compound  symmetry  theory  remark  result
Zn  Cmcm  PET-MAD-S 1.6 (machine-learned potential)  doubtful: it relaxed to a cell whose proportions differ from the given one's by over 8%  volume of the conventional unit cell 60.41 Å³; number of atoms in the cell 4
SnGe₃STe₃  Pm  SevenNet-l3i5 (machine-learned potential)  -  volume of the conventional unit cell 228.0 Å³; number of formula units Z 1; volume per atom 28.50 Å³
DyCo₂RuB₂  Cmmm  r²SCAN  -  volume of the conventional unit cell (12 atoms) 138.4 Å³; volume per atom 11.53 Å³
Mg₄SO₃  Pm3̄m  PBEsol  -  volume of the conventional unit cell 93.24 Å³; number of atoms in the cell 8; volume per atom 11.66 Å³
MgCd2Zn4O7  Cm  r²SCAN  -  volume of the conventional unit cell 298.3 Å³; number of formula units Z 2
Hf₇TaC₅  Cm  MACE-MPA-0 (machine-learned potential)  -  volume of the conventional unit cell 387.1 Å³; number of formula units Z 2
InGaAsSb  P3m1  PBEsol  -  volume of the conventional unit cell 113.6 Å³; number of formula units Z 1
Pt₂AgCu₃  P4/mmm  PET-OMat-S (machine-learned potential)  -  volume of the conventional unit cell (Z = 1) 84.55 Å³
AgAuGa₂Se₄  I4̄  HISS  -  volume of the conventional unit cell 391.1 Å³; number of atoms in the cell 16
FeCoNi₁₀  C2/m  PBEsol  -  volume of the conventional unit cell 250.6 Å³; number of formula units Z 2; volume per atom 10.44 Å³
β-Si3N4  P63/m  PBEsol+D3(BJ)  -  volume of the conventional unit cell (Z = 2) 145.6 Å³
Ni2Pt3Cu4  C2/m  r²SCAN  -  volume of the conventional unit cell (18 atoms) 229.0 Å³